According to PBEsol, RhOsAs₂ in No. 31 has a volume of the conventional unit cell (8 atoms) of 122.8 Å³.
At the PBE level, ZnCdS₂ in No. 115 shows a volume of the conventional unit cell of 92.12 Å³ and a number of formula units Z of 1.